* La2TiO5(100) with a Sb2Se3(100) overlayer: r²SCAN+rVV10 with HSE06 band edges valence offset (film less substrate) 1.93 eV, conduction offset (film less substrate) -1.83 eV
* monoclinic Au3Cu2Pd8 (P2/m, #10): DFT (r2SCAN) states at Fermi level with spin-orbit coupling 1.00 per eV per atom
* tetragonal WNa3O4Cl (P4/nmm, #129): MS2 formation energy -2.12 eV per atom
* orthorhombic SnCoEr (Pnma, #62): DFT (r2SCAN) largest spin moment within a sphere without 4f moments 1.57 μB, mean spin splitting in the top 1 eV of filled states 0.044 eV, mean spin splitting in the bottom 1 eV of empty states 0.063 eV, best other order less best altermagnet 8.3 meV per magnetic atom
* monoclinic WV3Se8 (Cm, #8), at 300 K: r²SCAN+rVV10 lattice thermal conductivity 17 W/(m K), isotopically pure lattice thermal conductivity 17 W/(m K), lattice thermal conductivity in 100 nm grains 8.4 W/(m K), lattice thermal diffusivity 9.0 mm²/s, isochoric heat capacity 1.87 MJ/(m³ K), heat capacity weighted anharmonic linewidth percent of frequency 0.69
* hexagonal Pb3CuHf5 (P63/mcm, #193): DFT (r2SCAN) nearest neighbours (Hf–Cu) 2.65 Å, nearest neighbours (Hf–Hf) 2.93 Å, nearest neighbours (Hf–Pb) 2.96 Å
* orthorhombic HfInCuS4 (Imma, #74): r²SCAN shifted to the HSE06 gap calculated onset above band gap 0.12 eV, onset of direct absorption at 10 per μm 2.44 eV, direct absorption at 589 nm 8.0 per μm, efficiency of an ideal solar cell 0.5 μm thick by direct absorption 29.8 %
* Ti3PdN (I4/mcm): DFT (r2SCAN) mean Bader basin volume (Ti) 10.2 Å³, mean Bader basin volume (Pd) 26.3 Å³, mean Bader basin volume (N) 11.4 Å³